{"formula": "SrCu2Ge2", "sg": "I4/mmm, No. 139", "xc": "r²SCAN+SOC", "density of states within about 0.2 eV of the Fermi level [states/eV per atom]": 0.309}
{"formula": "V2O5", "sg": "Pnma", "case": "Cl on O's site, site 4c at 0.29 0.25 0.88", "xc": "r²SCAN+rVV10 with HSE06 band edges", "emission width at 300 K (hole capture at charge 0) [eV]": 0.39}
{"formula": "Au2AgIn", "sg": "I4/mmm, No. 139", "xc": "DFT (r2SCAN)", "states at the Fermi level per eV per atom of its element (Au 5d)": 0.077, "states at the Fermi level per eV per atom of its element (Ag 4d)": 0.051, "states at the Fermi level per eV per atom of its element (In 5s)": 0.14, "states at the Fermi level per eV per atom of its element (In 5p)": 0.39}
{"formula": "Cs2TiI4Cl2", "sg": "C2/m, No. 12", "xc": "r²SCAN+rVV10 shifted to the HSE06 gap", "calculated onset above band gap [eV]": 0.10, "onset of direct absorption at 10 per μm [eV]": 2.11, "efficiency of an ideal solar cell 0.5 μm thick by direct absorption [%]": 20.4}
{"formula": "FrKPo4", "sg": "P4/mmm, No. 123", "xc": "r²SCAN+rVV10", "plasma frequency [eV]": 6.59, "rms Fermi velocity [×10⁵ m/s]": 15.2, "resistivity times mean free path [×10⁻¹⁶ Ω m²]": 18.7, "lowest plasma frequency [eV]": 0.46, "highest plasma frequency [eV]": 8.06, "resistivity times mean free path along best axis [×10⁻¹⁶ Ω m²]": 12.6}
{"formula": "BaTi2O5", "sg": "C2, No. 5", "xc": "DFT (r2SCAN)", "gap slope with pressure [meV/GPa]": -10.8, "calculated gap slope with log volume [eV]": 1.39, "calculated least direct gap slope with log volume [eV]": 1.30, "hydrostatic bulk modulus [GPa]": 129}
{"formula": "Mn3Co4Si(114)", "sg": "I4/mmm, No. 139", "case": "top layer Mn3Co4Si, then Mn3Co4Si", "xc": "DFT (r2SCAN)", "outer atoms move out from slab middle (Co) [Å]": 0.06, "outer atoms move out from slab middle (Mn) [Å]": 0.01, "outer atoms move out from slab middle (Si) [Å]": -0.19}
{"formula": "Mg7FeSi4O16", "sg": "P-1, No. 2", "case": "600 K", "xc": "r²SCAN+U", "frequency below which heat is carried in 100 nm grains (50%) [cm-1]": 115, "frequency below which heat is carried in 100 nm grains (90%) [cm-1]": 344}
{"formula": "beta-Ga2O3", "sg": "C2/m", "case": "Zn on Ga's site next to Zn on Ga's site", "xc": "hybrid DFT (HSE06)", "remark": "shallow levels aren't counted", "lowest stable charge [e]": -2}
{"formula": "NdSmBr5", "sg": "P21/m, No. 11", "xc": "hybrid DFT (HSE06)", "remark": "4f levels left out", "calculated least direct gap [eV]": 1.08}
{"formula": "HfZrO4", "sg": "Pc, No. 7", "case": "defect pair of Si replacing Hf and a Zr monovacancy, ordered alloy phase", "xc": "hybrid DFT (HSE06)", "remark": "Si_Hf–v_Zr(-4) may not be converged; Si_Hf–v_Zr can rearrange into a lower defect; shallow levels aren't counted", "lowest stable charge [e]": -4}
{"formula": "Tm2Ni2Sn", "sg": "P4/mbm, No. 127", "xc": "DFT (r2SCAN)", "shear modulus [GPa]": 40.9, "Young's modulus [GPa]": 108, "Poisson ratio": 0.32, "density [g/cm³]": 10.2, "hydrostatic bulk modulus [GPa]": 99.3, "universal anisotropy index": 0.41}
{"formula": "La5AuS4", "sg": "C2/m, No. 12", "xc": "r²SCAN+rVV10", "mean Bader basin volume (La) [Å³]": 22.7, "mean Bader basin volume (Au) [Å³]": 35.5, "mean Bader basin volume (S) [Å³]": 28.3}
{"formula": "Ca2Ta2O7", "sg": "C2/m, No. 12", "xc": "DFT (r2SCAN)", "remark": "without LO-TO splitting", "top optical phonon [cm-1]": 905}
{"formula": "BaCuSeF(101)", "sg": "P4/nmm, No. 129", "case": "top layer Ba, then CuF", "xc": "DFT (r2SCAN)", "surface energy [J/m2]": 0.6}
{"formula": "Rb2BiMoO4(PO4)", "sg": "Ibca, No. 73", "xc": "DFT (r2SCAN)", "rms displacement at 298 K (Rb, a) [Å]": 0.143, "rms displacement at 298 K (Rb, b) [Å]": 0.170, "rms displacement at 298 K (Rb, c) [Å]": 0.127, "rms displacement at 298 K (Bi, a) [Å]": 0.087, "rms displacement at 298 K (Bi, b) [Å]": 0.084, "rms displacement at 298 K (Bi, c) [Å]": 0.105}